When TiGeO4 (#113) is calculated with CHGNet 0.3.0+D3(BJ) (machine-learned potential), the unit cell volume (Z = 2) is 120.6 Å³ and the volume per atom is 10.05 Å³.
When BiPt2SbAs2 (#4) is calculated with optPBE-vdW, the conventional cell volume (Z = 2) is 264.8 Å³.
We ran r²SCAN on Al3ZnLa4 (#123) and found that its unit-cell volume (Z = 1) is 219.5 Å³.
We ran GGA-PBEsol on Hf2OS (#194) and found that its cell volume V (Z = 2) is 110.9 Å³.
When Ti4Pt3Cu (Pmmm) is calculated with r²SCAN, the cell volume V is 119.7 Å³, the number of formula units Z is 1 and the volume per atom is 14.96 Å³.
We ran GGA-PBE on PtBaNa (#194) and found that its unit cell volume is 175.0 Å³, its number of formula units Z is 2 and its volume per atom is 29.16 Å³.
We ran GGA-PBE on Zr2SrBaO6 (#123) and found that its volume of the conventional unit cell (10 atoms) is 150.1 Å³.
When GaSc2InN4 (#119) is calculated with MACE-MPA-0 (machine-learned potential), the cell volume is 183.4 Å³ and the number of atoms in the cell is 16.
We ran HSE on TiW3 (#225) and found that its cell volume V (Z = 4) is 251.4 Å³.
We ran r2SCAN+rVV10 on BeCdSe2 (#33) and found that its cell volume V (Z = 4) is 352.0 Å³.
We ran r²SCAN on epsilon-Cu3Sn (Pmmn) and found that its unit cell volume is 112.3 Å³ and its number of formula units Z is 2.
When Si3C (#166) is calculated with HSEsol, the cell volume V (hexagonal axes, 24 atoms) is 348.5 Å³.